First-principles data

PdSiS3 [Cmmm] | rev-vdW-DF2 | theoretical density: 3.67 g/cm³ | decomposition energy (negative if stable): 16 meV/atom
BaAl2Te4 [P4/nbm], Mg incorporated on the Al sublattice, site 2d at 0.75 0.25 0.5, in the growth that favours it most | r2SCAN+rVV10 with HSE06 band edges (remark: further charges may be stable) | midgap formation energy: 0.27 eV